Calculated properties

M-niobium pentoxide (+2% strain along the [110] axis, no transverse cell relaxation) was studied in GGA-PBEsol, where its m_e* equals 0.54 mₑ. In the lab, Nb2O5 (α) shows an electron mass of 4 m_e (oxygen-deficient, n-type, Seebeck effect).